{"compound": "SrAlSiO4F", "space_group": "C2/c, No. 15", "method": "HSE06+BSE", "RI at 589 nm (incl. excitons)": 1.754}
{"compound": "Mg4SiGeO8", "space_group": "F-43m, No. 216", "method": "HSE06+BSE", "RI at 589 nm (incl. excitons)": 1.785}
{"compound": "PbTa2O6", "space_group": "P4/mmm, No. 123", "method": "HSE06+BSE", "RI at 589 nm (incl. excitons)": 2.508}
{"compound": "ZnTl2CdF6", "space_group": "P4/mmm, No. 123", "system": "pressure: 3 GPa", "method": "HSE06+BSE", "RI at 589 nm (incl. excitons)": 1.965}